Calculated properties

[DFT-HSE06] TiLaSbO₆ (P312, #149): cell volume per atom = 13.5 Å³/atom
[r2SCAN+rVV10] SbB₅As₄O₂₀ (I4̄, #82): energy above the lowest-energy combination of other phases = 40 meV atom⁻¹, cohesion energy = 5.30 eV/atom
[DFT-r2SCAN] Mg₅Pb₂Se₇ (R3̄m, #166): D_calc = 5.62 g/cm^3, energy above the lowest-energy combination of other phases = 46 meV atom⁻¹, cohesion energy = 3.48 eV/atom
[phonons alone in PBEsol, at 300 K] ThGeS (I4/mmm, #139): 300 K mean free path of conduction electrons = 12.3 nm